First-principles data

chalcopyrite BeSiAs2 in I-42d was studied in the RPA on formation and cohesion (on r²SCAN's orbitals), where its random-phase-approximation (RPA) formation energy equals -0.32 eV per atom.